Crystal, Space group, Functional, Result
B20 CoSi, P213, DFT (PBE), unit cell volume (8 atoms) 87.28 Å³
GaHgS2, "I4/mcm, no. 140", PET-OMAD-S (machine-learned potential), conventional cell volume (Z = 4) 342.1 Å³
CoFeVGe, "F-43m, no. 216", r2SCAN meta-GGA, unit-cell volume (Z = 4) 188.3 Å³
SiS2 (silicon(IV) sulfide), "Pna21, no. 33", DFT-LDA, unit cell volume (Z = 4) 243.7 Å³
BC8 carbon, -, LCBOP (force field), unit cell volume 90.58 Å³; number of atoms in the cell 16
Hg2Ag4Ge2TeS3Se4, "P1, no. 1", DFT (PBEsol), unit cell volume 400.6 Å³; number of formula units Z 1
Cd2Ag3Zr3, "Pmm2, no. 25", DFT (PBEsol), conventional cell volume (Z = 1) 155.7 Å³
TaW2MoSi8, Pmmm, DFT (PBEsol), volume of the conventional unit cell (12 atoms) 162.9 Å³
SnGe2C, Pmm2, DFT (PBEsol), unit cell volume 75.79 Å³; number of formula units Z 1
LuPtSn, P-62m, DFT (PBEsol), cell volume V 183.3 Å³; number of atoms in the cell 9; volume per atom 20.37 Å³
Pb3Sn2Se4Te, R3m, PET-MAD-S 1.6 (machine-learned potential), "volume of the unit cell (hexagonal axes, Z = 3) 894.8 Å³"
ZnMg2O3, "P4/nmm, no. 129", rigid-ion Morse (force field), unit cell volume (12 atoms) 112.4 Å³
Mg2SiO4 (dimagnesium silicate), "Fd-3m, no. 227", r2SCAN meta-GGA, cell volume V (56 atoms) 522.0 Å³
Mg15Sn16GeBP31, P1, r²SCANh, cell volume (64 atoms) 1564 Å³
OsReNb3, "R-3m, no. 166", r2SCAN meta-GGA, "unit cell volume (hexagonal axes, 30 atoms) 491.4 Å³; volume per atom 16.38 Å³"
MnLa3Sb, "P4mm, no. 99", MACE-MPA-0 (machine-learned potential), unit cell volume (Z = 1) 143.0 Å³
K2PmTbSe4, P2/m, r²SCAN+rVV10, cell volume (Z = 1) 234.7 Å³; volume per atom 29.34 Å³
PdBaSi3, "Fmm2, no. 42", HISS, conventional cell volume (Z = 4) 391.4 Å³
Ti2PtN, R-3m, BEEF-vdW, unit cell volume (hexagonal axes) 155.3 Å³; number of formula units Z 3; volume per atom 12.94 Å³
Ga2Zn3Rh9Li4, "P-3m1, no. 164", r2SCAN meta-GGA, cell volume V (18 atoms) 231.7 Å³
PbBa2BrCl5, "Cm, no. 8", r2SCAN meta-GGA, cell volume 587.2 Å³; number of formula units Z 2
MgLi5B5, "P-6m2, no. 187", r2SCAN meta-GGA, volume of the conventional unit cell 111.5 Å³; number of atoms in the cell 11
InAu8, "I4/mmm, no. 139", r2SCAN meta-GGA, conventional cell volume 322.2 Å³; number of formula units Z 2
alpha-quartz silicon dioxide, "P3121, no. 152", DFT (PBE), cell volume (9 atoms) 120.7 Å³